Computed values

## orthorhombic VCrC (P2<sub>1</sub>2<sub>1</sub>2, #18)
r2SCAN meta-GGA results
distance between the nearest chromium and carbon atoms: 1.95 Å
distance between the nearest vanadium and carbon atoms: 1.99 Å